Calculated properties

crystal, space group, theory, 3d-projected local density of states at the Fermi level per eV per calcium atom, 3d-projected local density of states at the Fermi level per eV per chromium atom, 2p-projected local density of states at the Fermi level per eV per nitrogen atom
calcium chromium nitride (Ca2CrN2), C2/m, DFT-r2SCAN, 0.11, 0.40, 0.070